crystal  space group  case  functional  result
YTiIr  P4/nmm  -  GGA-PBE  crystallographic density Dx 8.62 g/cm^3; E_coh 6.31 eV per atom; DOS at the Fermi level 1.39 per eV per atom
ScMoB₃  I4₁/amd  -  r²SCAN  crystallographic density Dx 5.81 g/cm^3; E_coh 6.37 eV per atom; DOS at the Fermi level 0.15 per eV per atom
AgInI₄  P2/m  freestanding sheet, 3 layers  GGA-PBE  surface IP 5.5 eV
In₅N₂P₃  R3m  (112̄0) face, 5.8 Å film  r²SCAN  surface energy 0.7 J/m²